Simulation summary

When intermetallic MgRhBi [#216] is calculated with r2SCAN, the bandgap calculated with spin–orbit coupling (SOC) is 0.00 eV.
We ran HSE06 on bismuth nickel selenide (BiNiSe) [#198] and found that its bandgap calculated with spin–orbit coupling (SOC) is 0.00 eV.
We ran r2SCAN on intermetallic Na₃Au₂Sn₄ [#12] and found that its bandgap calculated with spin–orbit coupling (SOC) is 0.00 eV.
We ran HSE06 on In₃Zn₂HgLi₃S₉ [#8] and found that its bandgap calculated with spin–orbit coupling (SOC) is 2.63 eV.
When CoRhSb2 [P-3m1] is calculated with r2SCAN, the bandgap calculated with spin–orbit coupling (SOC) is 0.00 eV.
When rubidium tantalum tungsten sulfide (Rb₃Ta₃W₁₃S₃₂) [#174] is calculated with r2SCAN, the bandgap calculated with spin–orbit coupling (SOC) is 1.58 eV.
When PtTe5 [C2/m] is calculated with r²SCAN+rVV10, the bandgap calculated with spin–orbit coupling (SOC) is 0.00 eV.
We ran r²SCAN+rVV10 on titanium tantalum selenide (TiTaSe₄) [#10] and found that its bandgap calculated with spin–orbit coupling (SOC) is 0.00 eV.
We ran HSE06 on a disordered solid solution of HfSe₁.₈₅₂O₀.₁₄₈ [#164] (remark: The cell didn't keep the structure that is given, since its atoms moved up to 0.9 Å from their sites, so its values are those of a distorted form) and found that its bandgap calculated with spin–orbit coupling (SOC) is 1.16 eV and its lowest direct bandgap Eg^dir at the computed k-points is 2.41 eV.
When intermetallic Hf₄PdPt [#123] is calculated with r2SCAN, the bandgap calculated with spin–orbit coupling (SOC) is 0.00 eV.
When intermetallic PdPtAuSn [#119] is calculated with r2SCAN, the bandgap calculated with spin–orbit coupling (SOC) is 0.00 eV.
When hafnium zirconium germanide (HfZr₄Ge₄) [#92] is calculated with r2SCAN, the bandgap calculated with spin–orbit coupling (SOC) is 0.00 eV.